| crystal | symmetry | method | result |
|---|---|---|---|
| Ca<sub>6</sub>As<sub>3</sub>O<sub>2</sub> | I4/mmm, #139 | r2SCAN meta-GGA | calcium 3d density of states at the Fermi energy per eV per calcium atom 0.12; arsenic 4s density of states at the Fermi energy per eV per arsenic atom 0.002; arsenic 4p density of states at the Fermi energy per eV per arsenic atom 1.22; oxygen 2p density of states at the Fermi energy per eV per oxygen atom 0.089 |
| La<sub>4</sub>YPd<sub>15</sub> | P4/mmm, #123 | r2SCAN meta-GGA | lanthanum 5d density of states at the Fermi energy per eV per lanthanum atom 0.34; lanthanum 4f density of states at the Fermi energy per eV per lanthanum atom 0.028; yttrium 4d density of states at the Fermi energy per eV per yttrium atom 0.29; palladium 4d density of states at the Fermi energy per eV per palladium atom 0.058 |